Calculated properties

| Crystal | Symmetry | Method | Remark | Result |
|---|---|---|---|---|
| NaYbP2S6 | P-1 | rVV10 | - | unit-cell volume (20 atoms) 452.0 Å³ |
| 21H-SiC | P3m1 | PET-OMAD-S (machine-learned potential) | - | volume of the unit cell (42 atoms) 434.6 Å³; volume per atom 10.35 Å³ |
| rock-salt PbSe | - | PBEsol | - | unit-cell volume 226.6 Å³; number of formula units Z 4 |
| zinc-blende SnC | F-43m | RPBE | - | cell volume V (8 atoms) 137.0 Å³ |
| K3Cr2P3S12 | P21/c | PBE | it relaxed far from the starting structure | volume of the conventional unit cell 2319 Å³; number of formula units Z 4 |
| Os2Co3Ge | P-3m1 | BEEF-vdW | doubtful | unit cell volume 75.59 Å³; number of formula units Z 1 |
| NiAgRh3 | Cm | MACE-MPA-0 (machine-learned potential) | - | volume of the conventional unit cell (10 atoms) 142.9 Å³ |
| Sr2Hf2Pb2Bi | Cc | AM05 | - | conventional cell volume 827.4 Å³; number of formula units Z 4 |
| BaIr2 | P4132 | r²SCAN | - | unit cell volume 306.8 Å³; number of formula units Z 4 |
| Zn2AlTeCl5 | P1 | r²SCAN+rVV10 | - | unit cell volume 244.9 Å³; number of formula units Z 1 |
| Sr7PbTa16O48 | Cm | HSEsol | - | volume of the unit cell 1858 Å³; number of formula units Z 2 |
| ReOF4 | C2/c | rVV10 | - | unit cell volume (Z = 16) 1371 Å³; volume per atom 14.28 Å³ |